DFT results

compound & symmetry & case & theory & remark & highest phonon wavenumber at q = 0 (without LO–TO splitting) [cm-1] \\
\hline
NaY(IO3)4 & Cc & - & r2SCAN+rVV10 & without LO-TO splitting & 844 \\
hexagonal MoTa2N3 & P-6m2, hexagonal & - & PBEsol & without LO-TO splitting & 601 \\
hexagonal Cu2TaTi & P-6m2, hexagonal & - & EAM (force field) & without LO-TO splitting & 264 \\
tetragonal Ca3BN3 & P4/mmm, tetragonal & (001)-plane biaxial strain: -1.2% & PBEsol & without LO-TO splitting & 1706 \\